crystal & space group & method & result \\
\hline
CoFe7B4 & Cmm2 & PET-OMat-S (machine-learned potential) & cell volume 215.7 Å³; number of atoms in the cell 24 \\
PdTiZn2 & Fm-3m & DFT (PBE) & cell volume 235.5 Å³; number of formula units Z 4 \\
Rh & - & DFT (PBEsol) & cell volume 54.13 Å³; number of atoms in the cell 4; volume per atom 13.53 Å³ \\
LuRbSe2 & R-3m & revPBE+D3 & cell volume (hexagonal axes, 12 atoms) 361.1 Å³; volume per atom 30.09 Å³ \\
Pd2AgGa & P4/mmm & vdW-DF3-opt2 & cell volume (4 atoms) 60.91 Å³ \\
cubic perovskite O3SrZr & - & rigid-ion Morse (force field) & cell volume (5 atoms) 71.92 Å³ \\
Cs2O11Ta4 & P3m1 & r2SCAN meta-GGA & cell volume (Z = 1) 254.0 Å³ \\
TiWCo4Ag2 & P-4m2 & MACE-MPA-0 (machine-learned potential) & cell volume (8 atoms) 108.3 Å³; volume per atom 13.54 Å³ \\
BaV2O5(SeO3) & Pnma & r2SCANh & cell volume 676.3 Å³; number of atoms in the cell 48 \\
AsBGa2N2 & Imm2 & SCAN+rVV10 & cell volume (12 atoms) 145.3 Å³; volume per atom 12.11 Å³ \\
AgAs3Sn2 & Cc & DFT (PBEsol) & cell volume (Z = 4) 655.9 Å³ \\
EuS2Sc & R-3m & r2SCAN meta-GGA & cell volume (hexagonal axes) 250.3 Å³; number of formula units Z 3 \\
CdMg4Se6Zn & P2/m & r2SCAN meta-GGA & cell volume (12 atoms) 248.1 Å³; volume per atom 20.67 Å³ \\
MoPd5 & Cmmm & r2SCAN+SOC & cell volume (12 atoms) 178.8 Å³ \\
Al2B3N6Sc & P31m & WC & cell volume 105.9 Å³; number of atoms in the cell 12 \\
Cs2LiLaI6 & C2/m & r2SCAN+rVV10 & cell volume (20 atoms) 876.8 Å³ \\
CdGe2Ir2 & I4/mmm & MACE-MPA-0 (machine-learned potential) & cell volume 177.9 Å³; number of formula units Z 2 \\
double perovskite Br6Cs2CuIn & - & AM05 & cell volume 1237 Å³; number of formula units Z 4 \\
Ge3N2 & R3m & DFT (PBEsol) & cell volume (hexagonal axes) 200.1 Å³; number of atoms in the cell 15 \\
NbW & Pm-3m & DFT (PBE) & cell volume 33.88 Å³; number of atoms in the cell 2 \\
FeRhO4 & I41md & DFT (PBEsol) & cell volume (24 atoms) 226.4 Å³ \\
KIn2F7 & Immm & r2SCAN meta-GGA & cell volume (Z = 4) 588.4 Å³; volume per atom 14.71 Å³ \\
Ca2OSe & Pmmm & r2SCAN meta-GGA & cell volume (16 atoms) 327.7 Å³ \\
CaHfN2 & P4/nmm & PET-OMat-S (machine-learned potential) & cell volume (Z = 2) 127.3 Å³; volume per atom 15.91 Å³ \\
AlIn3N2P2 & R3m & DFT-LDA & cell volume (hexagonal axes) 872.6 Å³; number of atoms in the cell 48 \\
Br6IrNaRb2 & P-3m1 & r2SCAN+rVV10 & cell volume 314.3 Å³; number of formula units Z 1; volume per atom 31.43 Å³ \\
GaO7ScSi2 & C2 & MACE-MPA-0 (machine-learned potential) & cell volume 246.6 Å³; number of formula units Z 2 \\
chalcopyrite AlCuS2 & - & DFT (PBE) & cell volume (Z = 4) 302.4 Å³ \\
B2PbTe4 & I422 & r2SCAN meta-GGA & cell volume 389.8 Å³; number of atoms in the cell 14 \\
Hf2S & P63/mmc & DFT-LDA & cell volume (6 atoms) 110.5 Å³; volume per atom 18.42 Å³ \\
N2ScTi & Fd-3m & r2SCAN meta-GGA & cell volume (64 atoms) 659.2 Å³ \\
AgCoCu6 & P2/m & HSE06 hybrid DFT & cell volume 103.4 Å³; number of formula units Z 1; volume per atom 12.92 Å³ \\